Simulation summary

Formula & Space group & Case & Theory & Remark & Result \\
\hline
LuCu2O4 & I41/a & - & r2SCAN+U & - & heat of formation -1.91 eV per atom \\
calcium metavanadate & C2/m & F$_{\mathrm{O}}$, site 4i at 0.09 0 0.73 & r2SCAN with HSE06 band edges & further charges may be stable & (+/0) CTL above the VBM 2.63 eV; (+/0) CTL below the CBM 1.88 eV \\
Mn$_3$Sn$_2$Ge & P6/mmm & - & r²SCAN & - & ħω_p (intraband, unscreened) 4.24 eV; unscreened plasma energy (minimum over polarisation directions) 3.42 eV; first (lowest) plasmon energy 16.75 eV; −ε$_1$/ε$_2$ at 633 nm 0.00; solar absorptance of an opaque sample 45 %; T$_{vis}$ of a 10 nm film 24 % \\
Sc4CoTe & P21/m & - & r²SCAN & - & mean atoms-in-molecules (AIM) charge on Sc 1.16 e; mean atoms-in-molecules (AIM) charge on Co -2.92 e; mean atoms-in-molecules (AIM) charge on Te -1.71 e \\
Cu$_2$Al$_3$ & P$\bar{3}$m1 & at 600 K & r²SCAN & metallic, and in good metals electrons carry most of the heat; by r2SCAN, their part is 110 W/(m K) at 300 K; the lattice part leaves out scattering by electrons, so may be too high & lattice thermal conductivity (k$_L$) 3.4 W m-1 K-1; isotopically pure lattice thermal conductivity 3.4 W m-1 K-1; lattice thermal conductivity at a grain size of 100 nm 2.8 W m-1 K-1; thermal diffusivity α (lattice only) 1.2 mm²/s; isochoric heat capacity Cv 2.77 MJ/(m³ K); heat-capacity-weighted anharmonic phonon linewidth as a percentage of frequency 4.9 \\
La$_4$RuIr & Cmmm & - & r²SCAN & - & heat of formation -0.48 eV per atom \\
Rb$_4$InBr$_5$ & I4 & - & r2SCAN+rVV10 & - & absolute value of the nuclear quadrupole coupling constant of indium 119 MHz; highest zero-field quadrupole resonance frequency of the In nuclei 19.8 MHz \\
ordered Cs$_{0.4}$Rb$_{0.6}$Br & C2/m & - & r2SCAN+rVV10 & - & energy above the convex hull 54 meV per atom; E$_{coh}$ 3.11 eV per atom; mass per unit volume 3.55 g/cc \\
LaY2Cu4Ge4 & Immm & - & r²SCAN & - & DOS(E$_F$) 0.21 per eV per atom \\
RbZn(HSeO$_3$)$_2$Cl & P2/c & N$_{\mathrm{O}}$, site 4g at 0.25 0.45 0.12 & r2SCAN with HSE06 band edges & - & ZPL (e⁻ capture at q = 0) 4.27 eV; structural relaxation energy after a defect of charge 0 captures an electron 1.25 eV; mean phonon energy ħω for electron capture at q = 0 102 meV; classical barrier height E$_b$ for radiationless electron capture at defect charge 0 1.83 eV; luminescence peak if a centre of charge 0 captures an electron radiatively 3.02 eV; full width at half maximum of the emission band at room temperature for electron capture at charge 0 0.86 eV \\
potassium selenocyanate & P2$_1$/c & - & r2SCAN+rVV10 & - & stiffness coefficient c$_{44}$ 8.2 GPa; stiffness coefficient c$_{55}$ 14.6 GPa; stiffness coefficient c$_{66}$ 6.8 GPa; stiffness coefficient c$_{15}$ -3.3 GPa; stiffness coefficient c$_{25}$ -6.8 GPa; stiffness coefficient c$_{35}$ -3.5 GPa \\
plumbous oxide & Pnma & conduction electrons & r2SCAN+SOC & - & thermoelectric power at 600 K and a carrier density of 1e+18 cm⁻³ -557 uV/K; thermoelectric power at 600 K and a carrier density of 1e+19 cm⁻³ -361 uV/K; thermoelectric power at 600 K and a carrier density of 1e+20 cm⁻³ -181 uV/K; thermoelectric power at 600 K and a carrier density of 1e+21 cm⁻³ -54 uV/K \\
amorphous Si4O5N2 & - & interstitial Na, mean over sites & HSE & this method failed its lab check in oxides; a learned potential made the glass; HSE06 spreads holes too much in silica; the carrier often lies away from the defect & (+/0) CTL above the VBM 4.13 eV; (+/0) CTL below the CBM 1.32 eV \\
Zr$_3$VC$_4$ & Cmmm & - & r²SCAN & - & density of states N(E) averaged over approximately E$_F$ ± 0.2 eV 0.330 states/eV per atom \\
Na$_3$Fe(BO$_3$)$_2$ & P2$_1$/c & - & r2SCAN+U & - & energy lowering from the most stable collinear to a spiral spin structure 0.0 meV per magnetic atom; deviation from collinearity of the nearest mutually rotated spins in the spin spiral 0.00 degrees; magnitude of the spin-spiral wave vector q 0 ° per nm \\
HfIn & P4/mmm & - & r2SCAN+rVV10 & - & heat of formation -0.28 eV per atom \\
AgCu$_2$InBi$_2$ & P$\bar{4}$m2 & - & r²SCAN & - & mass per unit volume 9.551 g/cc; average nearest-neighbor distance 2.785 Å; lattice parameter a 4.539 Å; c 6.479 Å; average distance between Cu and its 8 nearest neighbours 2.788 Å \\
indium gallium zinc oxide & P2/m & N$_{\mathrm{O}}$-W$_{\mathrm{In}}$ complex, an ordered alloy & HSE & - & (2+/+) CTL above the VBM 2.45 eV; (2+/+) CTL below the CBM 0.53 eV \\
KGeAs & P6$_3$mc & - & r2SCAN+rVV10 shifted to the HSE06 gap & - & n$_∞$ 3.05; high-frequency relative permittivity 9.29; real part of the complex refractive index at 589 nm 3.68; Δn (long-wavelength limit) 0.413; birefringence Δn at 589 nm 1.058; photon energy at which the direct absorption coefficient reaches 1 μm⁻¹ 1.23 eV \\
W3Mo & P4/mmm & - & r²SCAN & - & calculated SOC-corrected band gap 0.00 eV \\
MgTiPtZn & F-43m & - & r²SCAN & - & Ti 3d PDOS at E$_F$ (states/eV/Ti atom) 1.33; Pt 5d PDOS at E$_F$ (states/eV/Pt atom) 0.18; Zn 3d PDOS at E$_F$ (states/eV/Zn atom) 0.017 \\
TlCu$_3$Se$_2$ & C2/m & +3% biaxial strain in the (001) plane & HSE & - & distance from selenium to the furthest atom in its first coordination sphere 2.838 Å; strain along the (001) plane normal -3.737 % \\
CoPt$_3$Ni$_4$ & P4/mmm & - & r²SCAN & - & second-order elastic constant C$_{13}$ 199.8 GPa; second-order elastic constant C$_{33}$ 265.3 GPa; second-order elastic constant C$_{44}$ 137.2 GPa; maximum local spin moment 2.077 μ_B; Voigt-Reuss-Hill Poisson ratio ν$_{VRH}$ 0.328; longitudinal wave velocity of the polycrystalline aggregate 4.903 km/s \\
WN(10$\bar{1}$0) [P$\bar{6}$m2]/PbF$_4$(001) [I4/mmm] stack & - & - & r2SCAN+rVV10 & this method failed a lab check: work of separation & W$_{sep}$ 2.15 J/m² \\
In$_6$PSb$_5$ & C222 & - & GAM & - & softest optical mode frequency at q = 0 (negative if unstable) 41.49 cm⁻¹ \\
AgGeSbSe$_3$(010) surface & Cc & - & r²SCAN & - & surface ionization potential 5.30 eV \\
Au$_3$Cu$_2$In & P$\bar{6}$m2 & - & GGA-PBEsol & - & second-order elastic constant C$_{44}$ 40.92 GPa; direction-averaged Drude plasma frequency 6.940 eV; Drude plasma frequency for light polarized in the basal plane 7.074 eV; ħω_p,c 6.665 eV; bulk resistivity × MFP, directional mean 10.51 10⁻¹⁶ Ω m²; in-plane ρ$_0$ × λ (⊥ c) 9.633 10⁻¹⁶ Ω m² \\
Hf$_2$MnAl$_3$ & R$\bar{3}$m & - & r²SCAN & - & logarithmic derivative of the magnetic moment with respect to volume 0.92; modulus of hydrostatic compression 121 GPa \\
YMg$_2$Rh$_3$ & P$\bar{3}$m1 & - & r²SCAN & - & shear elastic modulus 53.5 GPa; Young's modulus (Y) 140 GPa; Poisson's ratio ν 0.31; mass per unit volume 7.48 g/cc; modulus of hydrostatic compression 121 GPa; universal anisotropy 0.05 \\
cobalt(II) metaphosphate & C2/c & at 300 K & r2SCAN+U & - & median v$_g$ (heat carriers) 2.8 km/s \\
SrVH$_2$O & I4/mcm & - & r²SCAN & - & energy above the convex hull 5 meV per atom; E$_{coh}$ 4.20 eV per atom; mass per unit volume 4.59 g/cc \\
CePdSbH & P3m1 & - & r²SCAN & - & calculated SOC-corrected band gap 0.00 eV \\